{"compound": "cubic GaN doped with magnesium to a concentration of 10^16 cm⁻³ and annealed at 1000 °C after growth at 1100 °C, anion share 1 and a hydrogen pressure of 10^0 bar", "method": "r2SCAN", "remark": "hydrogen from H2 or its compound with the anion, whichever gives it the lower chemical potential", "EF (T = 300 K) [eV]": 0.239, "acceptor depth [eV]": 0.127}